First-principles data

We ran r²SCAN on Sr2MnIr4Ge3 [P-4m2] and found that its plasma frequency is 2.70 eV, its RMS Fermi velocity is 3.93 ×10⁵ m/s, its bulk resistivity × electron mean free path is 27.9 ×10⁻¹⁶ Ω m², its minimum plasma frequency is 2.67 eV, its largest principal value of ωp is 2.75 eV and its resistivity–mean free path product along the best axis is 26.4 ×10⁻¹⁶ Ω m².
We ran r²SCAN on monoclinic MgAg8Ga2 intermetallic [No. 12] and found that its magnesium electric field gradient (Vzz) is 0.23 ×10²¹ V/m², its (Vxx − Vyy)/Vzz at the Mg site is 0.27, its magnitude of the Mg quadrupole coupling constant is 1.09 MHz, its Mg NQR frequency ν_NQR (highest line) is 0.321 MHz, its gallium electric field gradient (Vzz) is -2.28 ×10²¹ V/m² and its (Vxx − Vyy)/Vzz at the Ga site is 0.33.
We ran r²SCAN on cubic ZrTiCo2 intermetallic [No. 225] and found that its volume dependence of the magnetic moment, ∂ln m/∂ln V is 1.92 and its K is 142 GPa.
We ran r²SCAN on hexagonal tin tantalum sulfide (SnTa3S6) [No. 193] and found that its electron-phonon resistivity at 300 K is 71 micro-ohm cm.
When orthorhombic indium tin fluoride (InSnF3) [No. 63] is calculated with r2SCAN+rVV10, the conduction-band mass along the layers is 0.44 m_0, the electron DOS effective mass is 1.1 m_0, the effective density of states in the conduction band at 300 K is 2.8e+19 per cm³, the gap to the next-higher conduction band is 1.83 eV, the effective mass of holes is 1.8 m_0 and the effective mass of holes within the layers is 2.0 m_0.
We ran r²SCAN on rhombohedral Co4NiAg3 intermetallic [No. 166] and found that its DOS within ~0.2 eV of EF is 0.812 states/eV per atom, its spin polarisation near the Fermi level is -63.04 % and its highest spin moment of any atom is 1.968 μB.
We ran r²SCAN on monoclinic Al2Ag2SeS3 [No. 5] and found that its second-order elastic constant C11 is 91.4 GPa, its second-order elastic constant C12 is 56.9 GPa, its second-order elastic constant C13 is 50.6 GPa, its second-order elastic constant C22 is 84.5 GPa, its second-order elastic constant C23 is 57.6 GPa and its second-order elastic constant C33 is 94.2 GPa.
When Rb2CaP2O6 [R-3m] is calculated with r²SCAN, the electron band mass is 0.56 m_0.